Ga₄As₃Bi [P4̄3m] was studied in GFN1-xTB (tight binding), where its lowest q = 0 optical phonon frequency ν_opt (minus sign if imaginary) equals 41.40 1/cm.

CsRbLi₂BrCl₃ [Cm] was studied in HSE06 hybrid DFT, where its lowest q = 0 optical phonon frequency ν_opt (minus sign if imaginary) equals 33.09 1/cm.

HfTi2N2 [Immm] was studied in PET-OMat-S (machine-learned potential), where its lowest q = 0 optical phonon frequency ν_opt (minus sign if imaginary) equals 118.5 1/cm.

Within DFT-LDA, titanium(II) selenide [P6₃/mmc] (+1% uniaxial strain along [0001]) is found to have a lowest q = 0 optical phonon frequency ν_opt (minus sign if imaginary) of 175.6 1/cm.